Simulation summary

At the rev-vdW-DF2 level, SI (space group Aea2) shows a unit cell volume (Z = 8) of 504.8 Å³ and a volume per atom of 31.55 Å³.

At the DFT (PBEsol) level, In2BiSbS4 (space group C2/m) shows a conventional cell volume (16 atoms) of 385.2 Å³ and a volume per atom of 24.08 Å³.

At the MACE-MPA-0 (machine-learned potential) level, Ge7Si3 (space group R3m) shows a cell volume V (hexagonal axes) of 671.8 Å³ and a number of atoms in the cell of 30.

According to DFT (PBE), tetragonal Nb4TiN5 (space group I4/mmm, #139) has a volume of the conventional unit cell (Z = 2) of 211.8 Å³.

According to r²SCAN+SOC, tetragonal La2Au3Al4Ge (space group P-4m2, #115) has a conventional cell volume of 205.6 Å³ and a number of atoms in the cell of 10.

At the r2SCAN meta-GGA level, tetragonal CdSnSb2 (space group I-42d, #122) shows a cell volume of 559.5 Å³ and a number of atoms in the cell of 16.

At the r2SCAN meta-GGA level, orthorhombic KRb3Li4Te4 (space group Fmm2, #42) shows a unit cell volume of 1537 Å³ and a number of atoms in the cell of 48.

According to DFT (PBEsol), monoclinic Zr2Co2NiPd (space group C2/m, #12) has a cell volume (Z = 2) of 169.9 Å³.

At the OFR2 level, TaNbZnNi (space group P4mm) shows a conventional cell volume of 59.18 Å³, a number of formula units Z of 1 and a volume per atom of 14.80 Å³.

According to DFT-LDA, trigonal Ni2Ga2Al (space group P-3m1, #164) has a conventional cell volume (5 atoms) of 65.09 Å³.

According to PET-OMat-S (machine-learned potential), orthorhombic CoAgInBi (space group Pmn21, #31) has a volume of the conventional unit cell of 169.0 Å³ and a number of atoms in the cell of 8.

At the DFT (PBEsol) level, hexagonal LuRu3B2 (space group P6/mmm, #191) shows a unit cell volume of 75.96 Å³ and a number of formula units Z of 1.